{"formula": "SrGaPO", "sg": "P63mc", "xc": "r²SCAN", "Frohlich coupling strength for holes": 1.04, "polaron binding energy for holes [meV]": 48, "hole effective mass including the polaron correction [mₑ]": 0.80, "average LO phonon energy [meV]": 46}
{"formula": "C12H10ClFN2O2", "sg": "P-1", "xc": "r2SCAN+rVV10 shifted to the HSE06 gap", "589 nm refractive index along an indicatrix axis inclined at 55° to a": 1.62, "589 nm refractive index along an indicatrix axis inclined at 39° to a": 1.85, "refractive index n for 589 nm light polarised at 48° to the c axis": 2.03}
{"formula": "Pd6Sr2PTe", "sg": "Pmmn, orthorhombic", "xc": "r²SCAN", "Vzz(Te) [×10²¹ V/m²]": -13.5, "electric field gradient asymmetry η at the tellurium nucleus": 0.96}
{"formula": "ZrCuNaTeSe2", "sg": "Cmcm, orthorhombic", "xc": "r²SCAN", "wavelength of the dip in reflectivity [nm]": 390, "reflectivity at the dip [%]": 22}
{"formula": "V2PaSr3O9", "sg": "P1, triclinic", "xc": "r2SCAN+U", "net magnetic moment μ [μB/atom]": 0.2}
{"formula": "BaB2Se6", "sg": "Cmce", "case": "holes", "xc": "r2SCAN+SOC", "thermoelectric power (TEP) at 300 K with doping of 1e+18 per cubic centimetre [μV/K]": 462, "thermoelectric power (TEP) at 300 K with doping of 1e+19 per cubic centimetre [μV/K]": 269, "thermoelectric power (TEP) at 300 K with doping of 1e+20 per cubic centimetre [μV/K]": 113, "thermoelectric power (TEP) at 300 K with doping of 1e+21 per cubic centimetre [μV/K]": 40}
{"formula": "Mg7Si4O16H2", "sg": "C2, monoclinic", "xc": "PBE0", "computed E_gap [eV]": 7.2}
{"formula": "V2CS2", "sg": "R-3m, rhombohedral", "xc": "r2SCAN+rVV10", "real part of the dielectric function at 633 nm": 14, "Im(ε) at 633 nm": 18}
{"formula": "PdAgF3", "sg": "R-3c, rhombohedral", "xc": "HSE06", "computed E_gap [eV]": 3.4}
{"formula": "β-tin(II) tetraborate", "xc": "HSE06", "computed minimum vertical gap between the valence and conduction bands [eV]": 5.45, "computed band gap in the presence of spin-orbit coupling [eV]": 4.75, "computed direct band gap with SOC [eV]": 5.41}
{"formula": "In8Sb", "sg": "I4/mmm", "xc": "r²SCAN", "volume per atom [Å³ per atom]": 27}
{"formula": "Al2NbHf3", "sg": "P-3m1, trigonal", "case": "(11-20) slab, 9.5-Å-thick slab", "xc": "vdW-DF-cx", "DOS within ~0.2 eV of EF [states/eV per atom]": 0.854}
{"formula": "NbW2", "sg": "Cmcm, orthorhombic", "case": "-1.2% (100) biaxial strain", "xc": "PBEsol", "lowest ω_opt(Γ) (< 0 if imaginary) [1/cm]": 124.6}
{"formula": "JBW-type silicon(IV) oxide", "xc": "r2SCAN shifted to the HSE06 gap", "direct-transition absorption onset at α = 1 × 10⁴ cm⁻¹ [eV]": 9.12, "computed offset of the absorption onset above the band gap [eV]": 1.92, "direct-transition absorption onset at α = 10 × 10⁴ cm⁻¹ [eV]": 9.51, "optical absorption coefficient for vertical transitions at a wavelength of 589 nm [per μm]": 0.00, "theoretical maximum power conversion efficiency of a 0.5 μm thick solar cell from direct absorption [%]": 0.0}
{"formula": "AlIr2Ti", "sg": "Fm-3m, cubic", "xc": "PBEsol", "volume per atom [Å³ per atom]": 14}
{"formula": "VRb6Cl8", "sg": "Fm-3m, cubic", "xc": "r2SCAN+U+rVV10", "conduction-band effective mass [mₑ]": 0.54}
{"formula": "CdMnHf2C", "sg": "P4/mmm, tetragonal", "xc": "LDA", "remark": "doubtful: it includes the strain energy of another functional's geometry", "ΔEf [eV per atom]": -0.3}
{"formula": "RhLuH6", "sg": "R-3m, rhombohedral", "xc": "PBEsol", "volume per atom [Å³ per atom]": 8}
{"formula": "Pd6In5Sn", "sg": "Cmmm", "xc": "r²SCAN", "Fermi-level DOS projected onto Pd 4d orbitals (per eV per Pd atom)": 0.20, "Fermi-level DOS projected onto In 5s orbitals (per eV per In atom)": 0.11, "Fermi-level DOS projected onto In 5p orbitals (per eV per In atom)": 0.27, "Fermi-level DOS projected onto Sn 5s orbitals (per eV per Sn atom)": 0.13, "Fermi-level DOS projected onto Sn 5p orbitals (per eV per Sn atom)": 0.34}
{"formula": "ZnMg3Y6", "sg": "P21/m, monoclinic", "xc": "r²SCAN", "Vzz(Zn) [×10²¹ V/m²]": 1.17, "electric field gradient asymmetry η at the zinc nucleus": 0.23, "Zn quadrupolar coupling magnitude [MHz]": 3.44, "frequency of the uppermost Zn NQR line [MHz]": 1.02}
{"formula": "Mg4SiS6", "sg": "Cc", "xc": "r²SCAN", "remark": "signs depend on the cell's orientation", "electro-optical coefficient r23 [pm/V]": -0.75, "electro-optical coefficient r31 [pm/V]": -0.45, "electro-optical coefficient r53 [pm/V]": -0.36, "electro-optical coefficient r13 [pm/V]": -0.28, "electro-optical coefficient r33 [pm/V]": -0.25, "electro-optical coefficient r21 [pm/V]": 0.22}
{"formula": "NaYSiO4", "sg": "Pnma", "xc": "r²SCAN", "energy spacing of the two uppermost valence bands [eV]": 0.00}
{"formula": "hafnium zirconate (HfZrO4)", "sg": "Pc, monoclinic", "case": "zirconium–oxygen divacancy (V_{Zr}–V_{O}), ordered mixed crystal", "xc": "PBE0", "remark": "the host may rearrange around v_O–v_Zr(+1); the host may rearrange around v_O–v_Zr(0)", "donor level (+1/0) above Ev [eV]": 1.74}
{"formula": "AlCaSr2", "sg": "P4/mmm, tetragonal", "xc": "MACE-MPA-0 (machine-learned potential)", "lowest ω_opt(Γ) (< 0 if imaginary) [1/cm]": 73.48}
{"formula": "Zn2SSe", "sg": "P-4m2, tetragonal", "xc": "PBEsol", "ε(0)": 10}
{"formula": "Al2Ga6Ag", "sg": "P-6m2, hexagonal", "xc": "r²SCAN", "theoretical density [g/cc]": 6.19}
{"formula": "Ta2NbRh", "sg": "Fm-3m", "xc": "r²SCAN", "reflectance at a wavelength of 450 nm [%]": 66, "reflectance at a wavelength of 550 nm [%]": 69, "reflectance at a wavelength of 633 nm [%]": 66, "reflectance at a wavelength of 650 nm [%]": 63}
{"formula": "Pd4MoTi", "sg": "C2/m, monoclinic", "xc": "MACE-MPA-0 (machine-learned potential)", "lowest ω_opt(Γ) (< 0 if imaginary) [1/cm]": 82.03}
{"formula": "Pb3Ge2Sn", "sg": "I-4m2, tetragonal", "xc": "r²SCAN", "volume per atom [Å³ per atom]": 34}
{"formula": "Ca2Ta2O7 (110) [Fd-3m]/SiC (110) [F-43m] heterointerface", "xc": "r2SCAN+rVV10 with HSE06 band edges", "valence-band edge of Ca2Ta2O7 above that of SiC [eV]": -1.07, "conduction-band edge of Ca2Ta2O7 above that of SiC [eV]": 0.418}
{"formula": "W4InAlCu2O16", "sg": "C2, monoclinic", "xc": "mBEEF", "conduction-band effective mass [mₑ]": 1.81}
{"formula": "MgCdTe2", "sg": "P4/mmm", "case": "1 + 1 superlattice", "xc": "r2SCAN-L", "optical reflectivity at a wavelength of 589 nm [%]": 35.47, "index of refraction n for 589 nm light": 3.883, "imaginary refractive index (589 nm)": 0.477, "index of refraction n for 193 nm light": 1.455, "imaginary refractive index (193 nm)": 2.315}